r2SCAN+rVV10 gives ZnTe (space group R-3m, no. 166) a minimum zinc–tellurium bond distance d_min of 2.64 Å.